Calculations on Sn vacancy in Ag2CdSnS4 (space group I-42m) (in the growth that favours it most) with r2SCAN+rVV10 with HSE06 band edges (remark: further charges may be stable) yield an energy of defect formation with the Fermi level at the gap centre of 2.79 eV.